Calculated properties

Crystal, Space group, Functional, Result
TlCuF5, C2/c, DFT-r2SCAN, cell volume V 403.8 Å³; number of formula units Z 4; volume per atom 14.42 Å³
cubic antiperovskite Ca3GeO, -, DFT-HSE06, cell volume V 105.4 Å³; number of atoms in the cell 5; volume per atom 21.08 Å³
C6H12Se2, "P-1, triclinic", PET-OMAD-S+D3(BJ) (machine-learned potential), cell volume V (40 atoms) 388.2 Å³
LiZn4N3, "Cm, monoclinic", DFT-r2SCAN, cell volume V (Z = 2) 175.7 Å³
TiMo, "Pm-3m, cubic", DFT (LDA), cell volume V 29.73 Å³; number of atoms in the cell 2
Ga2GeS, "I-42d, tetragonal", DFT-r2SCAN, cell volume V 353.0 Å³; number of formula units Z 4; volume per atom 22.06 Å³
NiAs-type titanium monoantimonide, -, DFT-PBE, cell volume V 88.42 Å³; number of formula units Z 2
Pb2HgWO6, "P-1, triclinic", DFT-r2SCAN, cell volume V (20 atoms) 378.4 Å³; volume per atom 18.92 Å³
Cs2LiMnCl6, "Fm-3m, cubic", DFT-r2SCAN, cell volume V 1037 Å³; number of formula units Z 4
AgPS3, C2/m, DFT-PBE, cell volume V (Z = 4) 504.8 Å³; volume per atom 25.24 Å³
CuPdCo8Ni, Cm, DFT-PBEsol, cell volume V (22 atoms) 240.3 Å³; volume per atom 10.92 Å³
Ba2LaSbO6, "C2/m, monoclinic", DFT-r2SCAN, cell volume V (Z = 2) 323.2 Å³; volume per atom 16.16 Å³